Task: estimate the r2SCAN+rVV10 result for a Ta(110) coating on tetragonal zirconia-type ZrO2(001) (remark: this method failed a lab check: a work of adhesion's change between two substrates).
Answer: interfacial cleavage energy 2.72 J/m², work of adhesion (lesser of the work of separation and twice the metal surface energy) 2.72 J/m² and wetting angle 93 degrees

Q: What does r²SCAN give for Ba4YZn5 (space group P4/mmm)?
A: The absorption cross section per unit volume of a small sphere in water from 400 to 700 nm is 32 μm²/μm³ and the absorption cross section per unit volume of a small sphere in water from 700 to 1350 nm is 7.6 μm²/μm³.

Q: What does r²SCAN give for Ag3Zn7Ga2 (space group P2/m)?
A: The formation enthalpy is 0.06 eV per atom.

Q: What does HSE give for an YSc3O6(111) slab (space group Ia-3) (outermost layer 3 O, subsurface 6 O, from the bulk band edges)?
A: The E_vac − E_VBM is 7.14 eV.

Task: estimate the r²SCAN result for cadmium metaarsenate (space group P-31m) (T = 600 K).
Answer: κL ∥ a (within one 100 nm grain) 6.2 W/mK, κL along b in a single 100 nm grain 6.2 W/mK and κL ∥ c (within one 100 nm grain) 2.4 W/mK

Task: estimate the r²SCAN result for VCr3 (space group Immm).
Answer: Vzz(V) -0.54 ×10²¹ V/m², EFG asymmetry (V) 0.35, V quadrupolar coupling constant CQ (absolute value) 0.685 MHz and frequency of the uppermost V NQR line 0.145 MHz

Q: What does r²SCAN give for InGeF7 (space group P2_1) (remark: signs depend on the cell's orientation)?
A: The second-order non-linear optical coefficient d16 is 0.08 pm/V, the second-order non-linear optical coefficient d14 is 0.06 pm/V, the second-order non-linear optical coefficient d22 is -0.03 pm/V and the second-order non-linear optical coefficient d23 is 0.01 pm/V.

Q: What does r²SCAN give for LaGa4 (space group I4/mmm) (remark: metallic, and in good metals electrons carry most of the heat)?
A: The electronic contribution to the thermal conductivity at 300 K (Wiedemann–Franz law) is 29 W/mK, the bulk/shear modulus ratio is 3.41, the longitudinal elastic wave velocity (vl) is 3.87 km/s, the transverse speed of sound is 1.78 km/s, the Debye sound velocity vD is 2.00 km/s, the Debye temperature (ΘD) is 218 K and the κph,min is 0.55 W/mK.

Q: What does r2SCAN+rVV10 give for CaAtCl (space group C2/m)?
A: The hole effective mass along the b axis is 0.37 m0, the hole effective mass at 7° from the normal to the ab plane is 7.2 m0 and the effective hole mass along a direction 7° from the a axis is 32 m0.

Task: estimate the r2SCAN+rVV10 result for Na3La2PuTe6 (space group C2/m).
Answer: La 5d electron count per atom (filled states) 1.8, La 4f electron count per atom (filled states) 0.2, occupied La 4f band center relative to the valence band maximum -1.08 eV, Pu 6d electron count per atom (filled states) 2.1, Pu 5f electron count per atom (filled states) 5.3 and occupied Pu 5f band center relative to the valence band maximum -0.57 eV

Q: What does r²SCAN give for MgGa2Sn2 (space group P4/mbm)?
A: The mean Bader effective charge QB of Mg is 1.48 e, the mean Bader effective charge QB of Ga is -0.55 e and the mean Bader effective charge QB of Sn is -0.19 e.

Q: What does r2SCAN with HSE06's shift give for amorphous Si0.83Zr0.17O0.36N1.09 (remark: a learned potential made the glass)?
A: The calculated Tauc gap is 3.398 eV and the refractive index (633 nm) is 2.071.

Task: estimate the HSE result for Sr3Mo2Se7 (space group I4/mmm).
Answer: calculated E_gap 0.00 eV

Task: estimate the HSE result for KAlTe2 (space group I4/mcm).
Answer: calculated E_gap 2.43 eV

Task: estimate the r²SCAN result for InNb3(PO4)6 (space group R3).
Answer: second-order elastic constant C11 126 GPa, second-order elastic constant C12 24.1 GPa, second-order elastic constant C13 42.8 GPa, second-order elastic constant C33 66.4 GPa, second-order elastic constant C44 48.6 GPa and second-order elastic constant C14 -11.5 GPa

Q: What does r²SCAN give for Mg2GeSiN4 (space group Pmn2_1) (remark: signs depend on the cell's orientation)?
A: The lattice-mediated part of the Pockels coefficient r33 is -1.08 pm/V, the lattice-mediated part of the Pockels coefficient r13 is 0.75 pm/V, the lattice-mediated part of the Pockels coefficient r51 is 0.55 pm/V, the lattice-mediated part of the Pockels coefficient r23 is 0.73 pm/V and the lattice-mediated part of the Pockels coefficient r42 is 0.43 pm/V.

Task: estimate the r²SCAN result for Ba8Sr7Pb(O2)16 (space group P1).
Answer: magnetization M 0.00 μB/atom

Task: estimate the r2SCAN+rVV10 result for C9H4Br3N (space group P2_1/c).
Answer: energy above hull (E_hull) 302 meV per atom, crystal binding energy relative to isolated atoms 5.09 eV per atom and mass density 2.63 g/cc

In the lab, Mg2SnO4 (Fd-3m) shows a density of 4.74 g/cm³.
Q: What does r2SCAN+rVV10 give for magnesium orthostannate (space group I4/mmm)?
A: The mass density is 5.03 g/cc and the crystal binding energy relative to isolated atoms is 5.09 eV per atom.

Task: estimate the r2SCAN with HSE06's shift result for amorphous Se39As21Ge20S20 (remark: a learned potential made the glass; this method failed a lab check: Tauc gap, between like materials).
Answer: calculated Tauc gap 1.74 eV

Task: estimate the r2SCAN on a learned potential's paths result for O migration by the vacancy mechanism in SnNb2O6 (space group C2/c) (charge: -2, path: the easiest).
Answer: migration barrier 0.85 eV

Q: What does r²SCAN give for YCuIn (space group P-62m)?
A: The formation enthalpy is -0.50 eV per atom.

Task: estimate the optB86b-vdW result for Ga3B2P5 (space group R3m) (on the lattice of Ga3B2As5).
Answer: calculated E_gap 0.63 eV

Task: estimate the r2SCAN+rVV10 result for V2Te (space group P4/nmm).
Answer: electronic density of states near the Fermi level (within about 0.2 eV) 0.836 states/eV per atom

Task: estimate the r²SCAN result for BaMg2PtGa (space group P4/mmm).
Answer: maximum ρλ over the transport axes 45.2 ×10⁻¹⁶ Ω m² and transport spin polarization Pt 31 %

Q: What does r²SCAN give for Hf4Nb2Sn3C3 (space group C2/c)?
A: The Fermi-level density of states g(EF) in the presence of SOC is 0.37 per eV per atom.

Task: estimate the r2SCAN+rVV10 result for the MoSi2N4/MgAl2Se4 vdW heterojunction.
Answer: binding energy per unit area 15.56 meV/Å², interlayer distance 3.366 Å and interfacial dipole step ΔV -0.082 eV

Task: estimate the r2SCAN + SOC result for Ca2UO5 (space group P21/c).
Answer: spin-splitting energy ΔE (VB) 0.00 meV, k-linear spin-splitting coefficient of the valence band 0.00 eV Å, conduction-band spin splitting Δc 0.00 meV and spin-splitting parameter α of the conduction band 0.00 eV Å

Q: What does r²SCAN give for Ba2Mg6PdGa (space group R-3m)?
A: The Mg quadrupolar coupling constant CQ (absolute value) is 10.8 MHz, the frequency of the uppermost Mg NQR line is 3.24 MHz, the Vzz(Pd) is -6.34 ×10²¹ V/m², the EFG asymmetry (Pd) is 0.00, the Pd quadrupolar coupling constant CQ (absolute value) is 101 MHz and the frequency of the uppermost Pd NQR line is 30.4 MHz.

Q: What does RS-DDH give for TlNiAlF6 (space group P312)?
A: The highest spin moment of any atom is 1.815 Bohr magnetons.

Q: What does r²SCAN give for YCoGa4 (space group Pmma)?
A: The unscreened Drude ħω_p is 2.44 eV, the lowest principal unscreened plasma frequency is 2.33 eV, the lowest volume plasmon energy Ep is 14.58 eV, the solar energy absorption of an opaque layer is 42 %, the VLT (10 nm film) is 16 % and the hyperbolic spectral bandwidth Δ(ħω) is 0.00 eV.

Task: estimate the r²SCAN result for HgAlGaSe2 (space group C2/m).
Answer: longitudinal sound speed in the polycrystalline material 2.490 km/s, speed of sound (shear waves, polycrystal) 1.391 km/s and Debye temperature derived from elastic moduli 152.0 K